LAK predicts that Ni2AuAg [Fm-3m] (remark: another spin order may be lower) has a total magnetic moment of 1.16 μB per formula unit.